Computed values

- Ca2PdGe (space group Amm2): PBEsol conventional cell volume (Z = 2) 195.0 Å³
- CoRh2Pd (space group I-4m2): PBEsol conventional cell volume (Z = 2) 105.1 Å³, volume per atom 13.14 Å³
- LT-TiPtGe: r2SCAN conventional cell volume (12 atoms) 210.6 Å³
- PuOs2Si2 (space group I4/mmm): LDA conventional cell volume 160.6 Å³, number of atoms in the cell 10
- NaZrPO5 (space group C2/c): PBEsol conventional cell volume 411.2 Å³, number of atoms in the cell 32
- RbZnCl3 (space group P21): r2SCAN conventional cell volume (Z = 2) 329.6 Å³
- CaYRh4 (space group F-43m): r2SCAN conventional cell volume (24 atoms) 421.2 Å³
- tetragonal ferrous telluride (space group P4/nmm): rev-vdW-DF2 conventional cell volume 84.62 Å³, number of atoms in the cell 4
- BaSrAuP (space group F-43m): rSCAN conventional cell volume (Z = 4) 461.1 Å³
- TaVCN (space group R-3m): PBEsol conventional cell volume (hexagonal axes) 234.8 Å³, number of formula units Z 6
- KBaAs (space group F-43m): PBEsol conventional cell volume 457.7 Å³, number of formula units Z 4
- Li2CoSiO4 (space group Pmn21): r2SCAN+U conventional cell volume (Z = 2) 162.2 Å³, volume per atom 10.14 Å³